First-principles data

crystal, symmetry, functional, result
In5Sn3, "P4/mmm, No. 123", r²SCAN, unit cell volume (Z = 1) 214.2 Å³
TlPbY15Ni15O56, C2/m, r2SCAN+U, cell volume (Z = 2) 1920 Å³
Cu4Si2SeS5, P1, r²SCAN, conventional cell volume (12 atoms) 215.8 Å³
GaAl3Sb2As2, "Pm, No. 6", GGA-PBEsol, unit-cell volume (8 atoms) 206.9 Å³
CoPtPdNi5, "P4/mmm, No. 123", GGA-PBEsol, conventional cell volume (Z = 1) 92.97 Å³
Tl4Nb2S11, "P-1, No. 2", PBE0, unit cell volume (34 atoms) 952.3 Å³
Au2Na5Ag, "P-4m2, No. 115", GGA-PBEsol, conventional cell volume (8 atoms) 172.5 Å³
Sc3InN4, "Cmmm, No. 65", SCAN, volume of the unit cell 187.3 Å³; number of formula units Z 2; volume per atom 11.71 Å³
SrPtGa6, "P4/mmm, No. 123", r²SCAN, unit cell volume 155.4 Å³; number of atoms in the cell 8; volume per atom 19.42 Å³
Heusler MnNi2Al, -, HSE, unit-cell volume 199.9 Å³; number of formula units Z 4
CdNiF4, "Cmmm, No. 65", LDA+U, unit cell volume (12 atoms) 150.8 Å³
Pb4SSe2Te, "Cmme, No. 67", r²SCAN, conventional cell volume 967.4 Å³; number of formula units Z 4